Computed values

- HgMg2S3 in Fdd2, orthorhombic, Hg vacancy defect (Vac_Hg), in the growth limit that most favours this defect: r2SCAN with HSE06 band edges (remark: further charges may be stable) E_f(q = -2, E_F = E_VBM) 5.10 eV
- KNb3O8 in Cmcm, orthorhombic, K self-interstitial (K_i): DFT-HSE06 (remark: further charges may be stable) (+1/0) thermodynamic transition level above the valence band edge 4.06 eV, (+1/0) thermodynamic transition level below the conduction band edge 0.07 eV
- Ti3WRu2 in P4/mmm: DFT-r2SCAN density ρ 9.836 g/cm3, avg. NN distance r_NN 2.674 Å, length of lattice vector a 3.080 Å, unit cell dimension c 9.427 Å, mean distance between the ruthenium site and the 14 closest atoms 2.848 Å
- GdY3Sc4O12 in Pm: DFT-PBEsol bulk modulus 176 GPa
- Hf5Ru6Sn(001) surface in Immm, orthorhombic, 20.4 Å slab: N12 WF 4.10 eV
- Au4Ba5Zn in P4/mmm, tetragonal: DFT-r2SCAN bare Drude plasma energy 4.26 eV, unscreened plasma energy (minimum over polarisation directions) 4.17 eV, lowest plasmon energy 2.89 eV, width of the transparency window above the plasmon 0.00 eV, localized surface plasmon resonance quality factor −ε_1/ε_2 at 633 nm 0.47, solar absorptance of an opaque sample 44 %
- NbPd6W in Pmm2, orthorhombic: DFT-r2SCAN ε′(633 nm) 8.5, imaginary permittivity ε″ at 633 nm 31
- Ru3W(0001) surface in P6_3/mmc, hexagonal: DFT-r2SCAN WF 4.67 eV
- MnFeCl4 in C2/m: r2SCAN+U+rVV10 stiffness coefficient c11 72.4 GPa, stiffness coefficient c12 21.8 GPa, stiffness coefficient c13 10.2 GPa, stiffness coefficient c22 74.4 GPa, stiffness coefficient c23 10.2 GPa, stiffness coefficient c33 26.5 GPa
- Ca2SeTe in R3m: DFT-PBEsol softest optical mode frequency at q = 0 (negative if unstable) 26.68 cm-1, average κ_L at room temperature 1.771 W/(m·K), κ_L perpendicular to c at room temperature 2.051 W/(m·K), lattice contribution to the c-axis thermal conductivity at room temperature 1.210 W/(m·K), isotropic average of the lattice thermal conductivity tensor at room temperature in the absence of isotopic disorder 1.788 W/(m·K)
- CuDy3GeS7 in P6_3, hexagonal: DFT-r2SCAN (remark: 4f levels left out) upper limit of the energy barrier to polarisation reversal 289 meV atom⁻¹, polar double-well depth (upper bound) 250 meV atom⁻¹, upper limit of the intrinsic coercive field 239 MV/cm, energy of the nonpolar reference structure relative to the polar phase 250 meV atom⁻¹
- Ca2CuPd(001) surface in P2_1/m, monoclinic, top layer Ca, then Pd: DFT-r2SCAN scalar surface stress ½ Tr f (positive if tensile) 0.9 N/m
- C3H4N6O4 in Pna21: DFT-r2SCAN r2SCAN gap without SOC 1.67 eV
- C9H13F6N2O2PRu in P1, triclinic: r2SCAN+rVV10 convex hull distance ΔE_hull 150 meV atom⁻¹, cohesive energy E_c 4.67 eV/atom, density ρ 2.24 g/cm3
- AuInPr in P-62m, hexagonal: DFT-r2SCAN wavelength at the reflectance minimum 530 nm, reflectivity at the dip 51 %
- AlHfIrMg in F-43m, cubic: DFT-HSE06 absorption edge at α = 10 μm⁻¹ 2.369 eV, R(589 nm) 41.75 %, index of refraction n for 589 nm light 4.652, extinction coefficient κ (λ = 589 nm) 0.056, index of refraction n for 193 nm light 1.815, extinction coefficient κ (λ = 193 nm) 3.107